Calculated properties

- Ca2MgIn3Zn8 (P-4m2, tetragonal): r2SCAN unit-cell volume (14 atoms) 278.3 Å³
- wurtzite SiGe (P6_3mc, hexagonal): GFN1-xTB (tight binding) unit-cell volume 92.64 Å³, number of formula units Z 2
- TaNbN2 (P-6m2, hexagonal): PET-OMAD-S (machine-learned potential) unit-cell volume 42.62 Å³, number of formula units Z 1
- Zr2In (P63/mmc): vdW-DF-cx unit-cell volume 130.4 Å³, number of formula units Z 2